{"formula": "TiVInC", "sg": "P-3m1", "xc": "r2SCAN meta-GGA", "In 5p orbital occupancy per atom": 2.3, "occupied In 5p band center relative to the Fermi level [eV]": -3.29, "C 2p orbital occupancy per atom": 3.3, "occupied C 2p band center relative to the Fermi level [eV]": -4.09}
{"formula": "YGa2Sn", "sg": "P4/mmm", "xc": "r2SCAN meta-GGA", "Sn 5s orbital occupancy per atom": 1.3, "occupied Sn 5s band center relative to the Fermi level [eV]": -7.45, "Sn 5p orbital occupancy per atom": 2.5, "occupied Sn 5p band center relative to the Fermi level [eV]": -3.31}
{"formula": "Ru5Ir3", "sg": "Pmm2", "xc": "r2SCAN meta-GGA", "Ru 4d orbital occupancy per atom": 7.1, "occupied Ru 4d band center relative to the Fermi level [eV]": -3.40, "Ir 5d orbital occupancy per atom": 7.8, "occupied Ir 5d band center relative to the Fermi level [eV]": -4.12}
{"formula": "Ba2N2I", "sg": "C2/c", "xc": "r²SCAN+rVV10", "Ba 5p orbital occupancy per atom": 5.9, "occupied Ba 5p band center relative to the Fermi level [eV]": -13.65, "N 2p orbital occupancy per atom": 3.8, "occupied N 2p band center relative to the Fermi level [eV]": -4.57, "I 5p orbital occupancy per atom": 5.6, "occupied I 5p band center relative to the Fermi level [eV]": -4.24}
{"formula": "Ba2SrAu", "sg": "Cmcm", "xc": "r2SCAN meta-GGA", "Ba 5p orbital occupancy per atom": 6.0, "occupied Ba 5p band center relative to the Fermi level [eV]": -14.57, "Au 5d orbital occupancy per atom": 9.8, "occupied Au 5d band center relative to the Fermi level [eV]": -4.57}
{"formula": "Tl3Pb2NpTe6", "sg": "C2/m", "xc": "r²SCAN+rVV10", "Np 6d orbital occupancy per atom": 2.4, "Np 5f orbital occupancy per atom": 4.0, "occupied Np 5f band center relative to the Fermi level [eV]": -1.05, "Te 5s orbital occupancy per atom": 1.7, "occupied Te 5s band center relative to the Fermi level [eV]": -10.45, "Te 5p orbital occupancy per atom": 4.3}
{"formula": "LaRh3Sb", "sg": "Imma", "xc": "r2SCAN meta-GGA", "La 5d orbital occupancy per atom": 2.1, "occupied La 5d band center relative to the Fermi level [eV]": -2.83, "La 4f orbital occupancy per atom": 0.3, "occupied La 4f band center relative to the Fermi level [eV]": -1.87, "Rh 4d orbital occupancy per atom": 8.4, "occupied Rh 4d band center relative to the Fermi level [eV]": -2.41}
{"formula": "W2N3", "sg": "P31", "xc": "r2SCAN meta-GGA", "W 5d orbital occupancy per atom": 3.8, "occupied W 5d band center relative to the Fermi level [eV]": -5.08, "N 2p orbital occupancy per atom": 4.0, "occupied N 2p band center relative to the Fermi level [eV]": -5.25}
{"formula": "Cs6K7", "sg": "P63/mmc", "xc": "r2SCAN meta-GGA", "Cs 5p orbital occupancy per atom": 6.0, "occupied Cs 5p band center relative to the Fermi level [eV]": -11.17, "K 3p orbital occupancy per atom": 6.0, "occupied K 3p band center relative to the Fermi level [eV]": -16.38}
{"formula": "Pd6Zn2P", "sg": "P-62m", "xc": "r2SCAN meta-GGA", "Pd 4d orbital occupancy per atom": 9.4, "occupied Pd 4d band center relative to the Fermi level [eV]": -2.88, "Zn 3d orbital occupancy per atom": 10, "occupied Zn 3d band center relative to the Fermi level [eV]": -7.00, "P 3p orbital occupancy per atom": 3.4, "occupied P 3p band center relative to the Fermi level [eV]": -5.52}
{"formula": "ZrTiSbAs", "sg": "P63mc", "xc": "r2SCAN meta-GGA", "Sb 5p orbital occupancy per atom": 3.7, "occupied Sb 5p band center relative to the Fermi level [eV]": -3.02, "As 4s orbital occupancy per atom": 1.5, "occupied As 4s band center relative to the Fermi level [eV]": -11.93, "As 4p orbital occupancy per atom": 3.8, "occupied As 4p band center relative to the Fermi level [eV]": -3.97}
{"formula": "Cs2CeW3O12", "sg": "R-3m", "xc": "r2SCAN meta-GGA", "W 5d orbital occupancy per atom": 3.0, "tungsten 5d band centre (filled states only, valence band top at zero) [eV]": -4.36, "O 2p orbital occupancy per atom": 4.8, "oxygen 2p band centre (filled states only, valence band top at zero) [eV]": -2.39}
{"formula": "Y3SbS", "sg": "Cmcm", "xc": "r²SCAN+rVV10", "S 3p orbital occupancy per atom": 4.5, "occupied S 3p band center relative to the Fermi level [eV]": -5.35}
{"formula": "ThCr2Si2-type PuCo2Si2", "xc": "r2SCAN meta-GGA", "Pu 6d orbital occupancy per atom": 2.8, "occupied Pu 6d band center relative to the Fermi level [eV]": -3.65, "Pu 5f orbital occupancy per atom": 5.3, "occupied Pu 5f band center relative to the Fermi level [eV]": -1.08, "Co 3d orbital occupancy per atom": 8.0, "occupied Co 3d band center relative to the Fermi level [eV]": -2.08}
{"formula": "CeMnPuO6", "sg": "P42nm", "xc": "r²SCAN+U", "Pu 6d orbital occupancy per atom": 1.4, "plutonium 6d band centre (filled states only, valence band top at zero) [eV]": -3.94, "Pu 5f orbital occupancy per atom": 4.7, "plutonium 5f band centre (filled states only, valence band top at zero) [eV]": -2.26, "O 2p orbital occupancy per atom": 4.7, "oxygen 2p band centre (filled states only, valence band top at zero) [eV]": -3.13}
{"formula": "Sr2GeS8O28", "sg": "P21/c", "xc": "r2SCAN meta-GGA", "O 2p orbital occupancy per atom": 4.8, "oxygen 2p band centre (filled states only, valence band top at zero) [eV]": -3.33}
{"formula": "CH3Cl3Te", "sg": "P21/c", "xc": "r²SCAN+rVV10", "Te 5p orbital occupancy per atom": 2.8, "Cl 3p orbital occupancy per atom": 5.4, "chlorine 3p band centre (filled states only, valence band top at zero) [eV]": -1.71}
{"formula": "Ca6Pd2Ag", "sg": "Immm", "xc": "r2SCAN meta-GGA", "Pd 4d orbital occupancy per atom": 9.7, "occupied Pd 4d band center relative to the Fermi level [eV]": -3.01, "Ag 4d orbital occupancy per atom": 9.9, "occupied Ag 4d band center relative to the Fermi level [eV]": -4.75}
{"formula": "La2RuRh3Si4", "sg": "P-4m2", "xc": "r2SCAN meta-GGA", "La 5d orbital occupancy per atom": 2.2, "occupied La 5d band center relative to the Fermi level [eV]": -2.90, "La 4f orbital occupancy per atom": 0.2, "occupied La 4f band center relative to the Fermi level [eV]": -2.26, "Ru 4d orbital occupancy per atom": 7.5, "occupied Ru 4d band center relative to the Fermi level [eV]": -2.67}
{"formula": "PuBr3-type DyCl3", "xc": "r²SCAN+rVV10", "Dy 5d orbital occupancy per atom": 1.7, "Cl 3p orbital occupancy per atom": 5.4, "chlorine 3p band centre (filled states only, valence band top at zero) [eV]": -1.89}
{"formula": "BiNbNiSe3", "sg": "P21/m", "xc": "r2SCAN meta-GGA", "Nb 4d orbital occupancy per atom": 4.1, "occupied Nb 4d band center relative to the Fermi level [eV]": -3.23, "Se 4p orbital occupancy per atom": 4.4, "occupied Se 4p band center relative to the Fermi level [eV]": -3.67}
{"formula": "Y5Ga2Bi2", "sg": "Cmce", "xc": "r²SCAN+rVV10", "Bi 6s orbital occupancy per atom": 1.6, "occupied Bi 6s band center relative to the Fermi level [eV]": -11.23, "Bi 6p orbital occupancy per atom": 3.8, "occupied Bi 6p band center relative to the Fermi level [eV]": -2.75}
{"formula": "C10H12Br2O2", "sg": "P-1", "xc": "r²SCAN+rVV10", "C 2p orbital occupancy per atom": 2.7, "carbon 2p band centre (filled states only, valence band top at zero) [eV]": -5.54, "H 1s orbital occupancy per atom": 0.6, "hydrogen 1s band centre (filled states only, valence band top at zero) [eV]": -5.77, "O 2p orbital occupancy per atom": 4.1, "oxygen 2p band centre (filled states only, valence band top at zero) [eV]": -4.98}
{"formula": "anosovite-type Ta3N5", "xc": "r2SCAN meta-GGA", "Ta 5d orbital occupancy per atom": 2.5, "tantalum 5d band centre (filled states only, valence band top at zero) [eV]": -4.04, "N 2p orbital occupancy per atom": 4.2, "nitrogen 2p band centre (filled states only, valence band top at zero) [eV]": -3.05}